* Na2UPuTe4 (P2/m): r2SCAN+rVV10 energy above hull (E_hull) 0.0 meV atom⁻¹, atomization energy per atom 4.02 eV per atom, density of states at the Fermi level 0.30 per eV per atom, bare Sommerfeld coefficient 5.60 mJ/(mol K²), ρ_calc 6.63 g/cm^3, formation energy E_f calculated with spin–orbit coupling (SOC) -1.241 eV per atom
* YPtAl4 (Cmcm): DFT-r2SCAN energy above hull (E_hull) 60 meV atom⁻¹, atomization energy per atom 4.81 eV per atom, density of states at the Fermi level 0.31 per eV per atom, bare Sommerfeld coefficient 4.44 mJ/(mol K²), ρ_calc 5.92 g/cm^3, formation energy E_f calculated with spin–orbit coupling (SOC) -0.783 eV per atom